| compound | symmetry | method | result |
|---|---|---|---|
| zinc-blende CdTe | F-43m | PET-OMAD-S (machine-learned potential) | unit cell volume 274.1 Å³; number of atoms in the cell 8 |
| Zn5Mg2S7 | #160 | r2SCAN meta-GGA | unit cell volume (hexagonal axes) 857.7 Å³; number of formula units Z 3 |